First-principles data

When the H_i defect in ScAgCaS3 [#11] (Δμ at the growth limit of lowest defect ΔH_f) is calculated with r²SCAN with HSE06 band edges, the formation energy with the Fermi level at midgap is 1.30 eV.

We ran r²SCAN+U+rVV10 on Fe2HgRbCl8 [#12] and found that its formation energy relative to the convex hull is 114 meV atom⁻¹, its calculated density is 3.38 g cm⁻³ and its ΔE_f with SOC is -1.128 eV per atom.

When PF3 [Ama2] (+1.5% biaxial strain in the (100) plane) is calculated with G0W0+BSE, the binding energy of the first direct exciton is 2.928 eV, the photon energy of the first optically allowed exciton resonance is 7.585 eV and the RI at 589 nm (incl. excitons) is 1.391.

When Hf2Pd3Ag [P4mm] is calculated with HSE, the D(E) averaged from about 0.2 eV below to about 0.2 eV above E_F is 0.277 states/eV per atom.

We ran r²SCAN on the (10-12) surface of Y5Ge3C [P63/mcm] (ending in C over Ge) and found that its electron work function is 2.94 eV.

We ran a learned potential on Ta2O5-SiO2-Al2O3-SrO glass (molar ratio 28.4:49.6:13.5:8.5) and found that its mass density (ρ) is 4.496 g cm⁻³, its atomic density (N) is 65.776 atoms/nm³ and its cation coordination number (average) is 4.729.

We ran LDA on Be2ZnCdSe4 [Pc] (remark: doubtful: it includes the strain energy of another functional's geometry) and found that its E_mix (ref. BeZnSe2 and BeCdSe2, both Pna21) is 5.431 meV atom⁻¹.

When BaCaTe4 [P4/nbm] is calculated with HSE06 + SOC, the intrinsic S at 600 K is 34 uV/K and the intrinsic S at 900 K is 10 uV/K.

When NiH2I2 [C2/m] is calculated with r²SCAN+U+rVV10, the average nickel spin moment with its induced spin polarisation included is 2 μ_B.

We ran r²SCAN on GaInS2 [#156] and found that its average electron effective mass is 0.20 m_e.

When Cu3Au-type MgPt3 is calculated with EAM (force field), the highest Gamma-point phonon wavenumber of the calculated cell is 386.4 1/cm.

When Pt6NbTi5 [#65] is calculated with r²SCAN, the net spin moment μ_S from a spin-orbit calculation is 2.20 μB per formula unit.

We ran r²SCAN on Ti3Tb2Si4 [#92] (remark: metallic, and in good metals electrons carry most of the heat) and found that its B/G is 1.41, its speed of sound (longitudinal) is 6.24 km/s, its sound velocity v_T (shear mode) is 3.76 km/s, its average sound speed v_avg is 4.16 km/s, its Θ_D is 473 K and its minimum lattice thermal conductivity κ_min is 1.1 W m-1 K-1.

We ran r²SCAN on Zn6TiMg5 [#65] and found that its shear modulus is 32.1 GPa, its Young modulus is 82.7 GPa, its Poisson's ratio is 0.29, its calculated density is 4.62 g cm⁻³, its bulk modulus is 65.8 GPa and its universal anisotropy index (5G_V/G_R + K_V/K_R − 6) is 3.8.

We ran r²SCAN+rVV10 on B2 HoMg(110) on a monoclinic TaSb2(20-1) substrate and found that its W_sep is 2.33 J m⁻², its minimum interfacial distance is 2.76 Å and its contact potential difference Φ(HoMg) − Φ(TaSb2) is -1.12 eV.

When Y2ScCu3 [P4/mmm] is calculated with r²SCAN, the hyperbolic bandwidth is 0.00 eV and the ⟨ε_2^inter⟩ (800–2500 nm) is 31.

We ran r²SCAN on V2SnO6(10-12) surface [#162] (terminated by O over V, O and O) and found that its isotropic part of the surface stress tensor (positive for tension) is -0.5 N/m.

When the Nb_W defect in WSi2O6 [#15] (substitution level 1/4) is calculated with HSE (remark: doubtful: a missing or small moment may come from starting with too little spin, or none), the theoretical energy gap between occupied and unoccupied states is 0.000 eV.

When HfZrCuSi4 [Cmcm] is calculated with r²SCAN, the Hf 5d projected DOS at the Fermi level (states/eV per Hf atom) is 0.36, the Zr 4d projected DOS at the Fermi level (states/eV per Zr atom) is 0.54, the Cu 3d projected DOS at the Fermi level (states/eV per Cu atom) is 0.090 and the Si 3p projected DOS at the Fermi level (states/eV per Si atom) is 0.16.

We ran r²SCAN+rVV10 on F-43m ZnS(110) on Pm-3m Ca3PN(110) and found that its W_sep is 1.67 J m⁻², its minimum interfacial distance is 1.86 Å and its interface dipole is 3.08 eV.

When HfSc3C2S2 [#156] is calculated with HISS, the D(E) averaged from about 0.2 eV below to about 0.2 eV above E_F is 0.208 states/eV per atom.

We ran r²SCAN on the (112) surface of CaGa2S4 [Fddd] and found that its specific surface energy is 0.48 J m⁻².

We ran r²SCAN on ZnNaKP2O7 [#14] and found that its electron occupation of the 2p subshell per oxygen atom is 5.1 and its centroid of the occupied O 2p PDOS (E_VBM = 0) is -2.71 eV.

When BeAcH5 [#167] is calculated with r²SCAN, the mean Bader basin volume V_Bader of Ac is 22.6 Å³, the mean Bader basin volume V_Bader of Be is 1.9 Å³ and the mean Bader basin volume V_Bader of H is 8.9 Å³.

When Fe2Ga2S5 [P-3m1] is calculated with r²SCAN+rVV10 (remark: not the ground state; doubtful: the cell may not be fully relaxed), the minimum optical phonon frequency ω_min at the Γ point (imaginary modes negative) is -380.9 1/cm.

When NaLiNiPO4F [#14] is calculated with r²SCAN+U, the zz component of the Na electric-field-gradient tensor in its principal axis system is -0.57 ×10²¹ V/m², the sodium electric field gradient (EFG) asymmetry parameter is 0.35, the Na NQCC (absolute value) is 1.44 MHz, the highest Na NQR frequency is 0.735 MHz, the zz component of the Li electric-field-gradient tensor in its principal axis system is 0.119 ×10²¹ V/m² and the lithium electric field gradient (EFG) asymmetry parameter is 0.82.

When MgCN2 [#166] (under biaxial strain of +2% in the (0001) plane, other dimensions fixed) is calculated with r²SCAN, the minimum optical phonon frequency ω_min at the Γ point (imaginary modes negative) is 247.1 1/cm, the one-third of the trace of the high-frequency dielectric tensor is 3.182, the zero-frequency electronic refractive index (directional average) is 1.784 and the signed birefringence (n_ε − n_ω) is 0.500.

We ran r²SCAN+rVV10 with HSE06 band edges on a film of cubic GaP(110) on monoclinic LaTaO4(100) and found that its valence band lineup (GaP measured from LaTaO4) is 3.22 eV and its conduction band lineup (GaP measured from LaTaO4) is 0.431 eV.

We ran r²SCAN on Al2BP2As [#119] (uniaxially strained by +2% along [100]) and found that its minimum optical phonon frequency ω_min at the Γ point (imaginary modes negative) is 107.9 1/cm, its κ_l,avg (300 K) is 27.00 W m-1 K-1, its 300 K lattice thermal conductivity (LTC) transverse to the c axis is 31.47 W m-1 K-1 and its direction-averaged lattice contribution to the thermal conductivity at 300 K with every element isotopically pure is 27.12 W m-1 K-1.

We ran r²SCAN on AlMn3Ti2 [#194] and found that its cell volume per atom is 14.6 Å³/atom.

When PdZnTlF6 [#74] is calculated with r²SCAN, the electron occupation of the 4d subshell per palladium atom is 7.9, the centroid of the occupied Pd 4d PDOS (E_VBM = 0) is -3.15 eV, the electron occupation of the 2p subshell per fluorine atom is 5.6 and the centroid of the occupied F 2p PDOS (E_VBM = 0) is -4.28 eV.

We ran HSE06+D3 on GaZnAsS [#25] and found that its theoretical minimum direct band gap is 1.23 eV, its theoretical energy gap including spin-orbit interaction is 1.18 eV, its calculated density is 4.83 g cm⁻³ and its energy relative to competing phases is 118 meV atom⁻¹.